First-principles data

Ca8Mg2Al (space group Imm2) was studied in r2SCAN meta-GGA, where its magnitude of the Al quadrupole coupling constant equals 4.78 MHz and its highest-frequency Al NQR line equals 1.43 MHz. Within DFT (PBEsol), monoclinic In2GaSb3 (space group C2/m) is found to have a volume per atom of 25.8 A^3/atom. monoclinic Zn2Sb2O7 (space group C2/c) (on the lattice of Zn2V2O7) was studied in DFT (PBEsol) (remark: without LO-TO splitting), where its highest optical phonon frequency at Γ equals 811 cm⁻¹. Within PET-OMAD-S+D3(BJ) (machine-learned potential), rhombohedral CdGaAsS (space group R3m) is found to have an incompressibility of 67 GPa. Within r2SCAN meta-GGA, hexagonal Sc5ZnIn3 (space group P63/mcm) is found to have an average atomic basin volume of scandium from Bader analysis of 13.3 Å³, an average atomic basin volume of zinc from Bader analysis of 23.5 Å³ and an average atomic basin volume of indium from Bader analysis of 36.8 Å³. Dilute boron substituting for germanium (B_Ge) in hexagonal Mn3Ge was studied in r2SCAN meta-GGA (remark: with a chemical potential of -0.48 eV for the replaced atom), where its heat of solution ΔH_sol from the pure element equals 1.13 eV. Within r2SCAN meta-GGA, cubic Ba2LuFeO6 (space group Fm-3m) (remark: not the ground state) is found to have an E_form of -2.74 eV atom⁻¹. Within r²SCAN+D3, amorphous S-Ge-Se-Si (30 at.% Ge, 11.4 at.% Se and 10 at.% Si, balance S) (remark: a learned potential made the glass) is found to have an energy of formation of -0.340 eV atom⁻¹. Within r2SCAN meta-GGA, tetragonal La2IrPd3As4 (space group P-4m2) is found to have a number of electrons in occupied 5d states per La atom of 2.1, a barycentre of the filled part of the La 5d band referenced to the Fermi energy of -2.89 eV, a number of electrons in occupied 4f states per La atom of 0.2, a barycentre of the filled part of the La 4f band referenced to the Fermi energy of -2.01 eV, a number of electrons in occupied 5d states per Ir atom of 8.0 and a barycentre of the filled part of the Ir 5d band referenced to the Fermi energy of -2.73 eV. rhombohedral strontium nitride fluoride (Sr2NF) (space group R-3m) (start: r²SCAN) was studied in G₀W₀@r²SCAN, where its lowest direct QP gap from one-shot GW starting from r2SCAN equals 2.98 eV and its smallest vertical gap minus band gap by single-shot GW on r2SCAN orbitals equals 0.09 eV. monoclinic Ca3Sn2PbTe6 (space group C2/m) was studied in N12, where its E_form equals -0.86 eV atom⁻¹. orthorhombic SrCePd2Sn4 (space group Amm2) was studied in r2SCAN meta-GGA, where its resistivity–mean free path product along the worst axis equals 38.5 ×10⁻¹⁶ Ω m². triclinic CuMg2(AsO4)2 (space group P-1) (at 600 K) was studied in r2SCAN meta-GGA, where its lattice thermal conductivity (kL) equals 5.3 W/(m K), its lattice thermal conductivity κ_pure of isotopically pure material equals 5.4 W/(m K), its lattice thermal conductivity at a grain size of 100 nm equals 4.1 W/(m K), its phonon thermal diffusivity equals 1.7 mm²/s, its CV equals 3.13 MJ/(m³ K) and its heat-capacity-weighted mean anharmonic linewidth relative to frequency (%) equals 3.2. monoclinic Sc3Ta2WC6 (space group C2/m) was studied in r2SCAN meta-GGA, where its L* equals 73, its a* equals 0.00, its CIELAB yellow-blue coordinate b* equals 4 and its C* (CIELAB color) equals 4. Within r2SCAN meta-GGA, tetragonal NaNdO2 (space group I41/amd) (at 300 K) is found to have a median heat-carrier MFP of 40 nm, a median phonon group velocity (heat-carrying modes) of 2.8 km/s and a median phonon scattering time for heat-carrying modes of 12 ps. CrO2(100) (P42/mnm) on top of Pd(110) (Fm-3m), fit 2 was studied in r²SCAN+rVV10, where its shortest interatomic distance across the interface equals 2.03 Å and its contact potential equals 1.78 eV. tetragonal BaAl4As2O12 (space group I4/m) was studied in r2SCAN meta-GGA, where its energy above hull (E_hull) equals 0.0 meV atom⁻¹, its cohesive energy of the solid equals 5.64 eV atom⁻¹ and its calculated density equals 4.95 g cm⁻³. Within HSE06 hybrid DFT, Nd2Sn2O7 (space group Fd-3m) is found to have a clamped-ion dielectric permittivity ε(∞) of 3.96, an index of refraction of 1.99, a birefringence δ of 0.000, a reflectivity below the band gap of 0.110 and an αel of 17.7 Å³ per formula unit. Within r2SCAN meta-GGA, orthorhombic Ti4Mn3Ir (space group Pmmm) is found to have a single-crystal elastic constant C11 of 284 GPa, a single-crystal elastic constant C12 of 84.9 GPa, a single-crystal elastic constant C13 of 82.1 GPa, a single-crystal elastic constant C22 of 272 GPa, a single-crystal elastic constant C23 of 114 GPa and a single-crystal elastic constant C33 of 228 GPa. Within HSE06 hybrid DFT, trigonal Cs3Na2LaCl9 (space group P-3m1) is found to have a calculated Eg (one spin channel) of 6.65 eV. monoclinic Mg2Pd5Au2 (space group C2/m) was studied in r2SCAN meta-GGA, where its electric field gradient Vzz at Mg equals 0.46 ×10²¹ V/m², its Mg quadrupolar asymmetry parameter ηQ equals 0.39, its magnitude of the Mg quadrupole coupling constant equals 2.20 MHz and its highest-frequency Mg NQR line equals 0.641 MHz. Within PBEsol, Reuss's bound, as under hydrostatic pressure, orthorhombic barium manganese fluoride (BaMnF4) (space group Cmc21) is found to have an incompressibility of 53 GPa. Within HSE06 hybrid DFT, hexagonal K6AgAuO2 (space group P-6m2) (remark: without LO-TO splitting) is found to have a highest optical phonon frequency at Γ of 390 cm⁻¹. Within r2SCAN meta-GGA, cubic MgCoRhAl (space group F-43m) is found to have a reflectivity at 450 nm of 54 %, a reflectivity at 550 nm of 67 %, a reflectivity at 633 nm of 64 % and a reflectivity at 650 nm of 63 %. tetragonal Sc5Zr4Ag (space group P4/mmm) was studied in r2SCAN meta-GGA, where its volume-normalized absorption cross section of a small nanosphere in water (400–700 nm) equals 19 μm²/μm³ and its volume-normalized absorption cross section of a small nanosphere in water (700–1350 nm) equals 5.5 μm²/μm³. Within HSE12, MoSi2-type Cr2Al (+2% uniaxial strain along [100], other dimensions held) is found to have a lowest Γ-point phonon frequency excluding acoustic modes (imaginary reported as negative) of 261.5 cm⁻¹. tetragonal Lu6V5SiO24 (space group I-4m2) was studied in r²SCAN+U, where its calculated bandgap energy equals 0.23 eV. Ir2PdZn6 (space group P-31m) was studied in r2SCAN meta-GGA, where its bare conduction-electron plasma energy Ep equals 5.29 eV, its smallest eigenvalue of the unscreened plasma frequency tensor equals 5.06 eV, its ħω of the lowest plasmon equals 14.19 eV, its plasmonic FOM (−Re ε/Im ε) at 633 nm equals 0.63, its solar absorptance αs (opaque) equals 38 % and its T_vis of a 10 nm film equals 40 %. Within r2SCAN meta-GGA, hexagonal CoNi3 (space group P63/mmc) is found to have a magnitude of the Ni quadrupole coupling constant of 1.97 MHz and a highest-frequency Ni NQR line of 1.06 MHz. Within r2SCAN meta-GGA, rhombohedral AgBi2RhO6 (space group R3) (at 300 K) is found to have a median heat-carrier MFP of 7.0 nm, a median phonon group velocity (heat-carrying modes) of 1.8 km/s and a median phonon scattering time for heat-carrying modes of 3.7 ps. Within r2SCAN meta-GGA, Dy3Cu3Sb4 (space group I-43d) is found to have an electron density-of-states effective mass of 0.41 m_e, a conduction-band effective DOS at 300 K of 6.5e+18 cm⁻³, a splitting between the lowest and second-lowest conduction bands of 0.00 eV, an effective mass of a hole (m*h) of 0.89 m_e, a density of states effective mass of holes of 4.0 m_e and an effective density of states in the valence band at 300 K of 2e+20 cm⁻³. Within r2SCAN meta-GGA, monoclinic Ir3Te4S2 (space group C2/m) is found to have an Ir 5d contribution to N(EF) in states per eV per Ir atom of 0.19, a Te 5s contribution to N(EF) in states per eV per Te atom of 0.016, a Te 5p contribution to N(EF) in states per eV per Te atom of 0.097 and a S 3p contribution to N(EF) in states per eV per S atom of 0.20.